Task: estimate the SevenNet-0 (machine-learned potential) result for Ba4In2AlGaO10 (Imm2).
Answer: elastic Debye temperature 371.4 K

Q: What does GGA-PBEsol give for In3Se2S2 (C2/m, no. 12)?
A: The elastic Debye temperature is 256.6 K.

Task: estimate the PET-OMat-S (machine-learned potential) result for Ga5PAs2Sb2 (Imm2, no. 44).
Answer: elastic Debye temperature 297.7 K

Task: estimate the PET-MAD-S 1.6 (machine-learned potential) result for Au6Zn2Cu (P-1, no. 2) (remark: doubtful).
Answer: elastic Debye temperature 151.0 K

Task: estimate the r²SCAN result for LiGeBiSe3 (P3m1).
Answer: elastic Debye temperature 186.6 K

Task: estimate the GGA-PBEsol result for K2Bi2O5 (P1, no. 1).
Answer: elastic Debye temperature 202.4 K

Task: estimate the GGA-PBEsol result for Y2ZrScP2 (Immm, no. 71).
Answer: elastic Debye temperature 417.3 K

Q: What does GGA-PBEsol give for Ga2B2As3Sb (Cm, no. 8)?
A: The elastic Debye temperature is 391.1 K.

Q: What does GGA-PBEsol give for PdNi5B2 (Immm, no. 71)?
A: The elastic Debye temperature is 444.1 K.

Task: estimate the GGA-PBEsol result for ScAuO2 (R-3m).
Answer: elastic Debye temperature 323.0 K

Q: What does GGA-PBEsol give for NiAuTe (F-43m, no. 216)?
A: The elastic Debye temperature is 133.8 K.

Q: What does r²SCAN give for CdSO4 (Cmcm, no. 63)?
A: The elastic Debye temperature is 366.2 K.

Task: estimate the r²SCAN result for Ba2SrBr6 (P-62m, no. 189).
Answer: elastic Debye temperature 182.3 K

Q: What does GGA-PBEsol give for Mg3MoN3 (Cmcm, no. 63)?
A: The elastic Debye temperature is 631.7 K.

Q: What does GGA-PBEsol give for CuZn2AlS4 (I-4, no. 82)?
A: The elastic Debye temperature is 378.2 K.

Task: estimate the GGA-PBEsol result for CsRbMg2Sb2 (P4mm, no. 99).
Answer: elastic Debye temperature 177.9 K

Task: estimate the GGA-PBEsol result for AgScSe2 (I-42d).
Answer: elastic Debye temperature 133.1 K

Q: What does GGA-PBEsol give for Ca2H2BrI (P4mm, no. 99)?
A: The elastic Debye temperature is 241.0 K.

Q: What does HSE give for TaPtCu (P-6m2)?
A: The elastic Debye temperature is 301.0 K.

Task: estimate the r²SCAN+rVV10 result for Sr2CdZnO2S2 (P3m1).
Answer: elastic Debye temperature 311.5 K

Q: What does r²SCAN give for Pd2Cd (C2/m, no. 12)?
A: The elastic Debye temperature is 257.9 K.

Q: What does HISS give for Pt2AuIn (P4/mmm, no. 123)?
A: The elastic Debye temperature is 265.9 K.

Task: estimate the HSE result for Ti5Nb (P6/mmm, no. 191).
Answer: elastic Debye temperature 445.9 K

Q: What does HSE give for LiLaAg2 (R-3m, no. 166)?
A: The elastic Debye temperature is 191.3 K.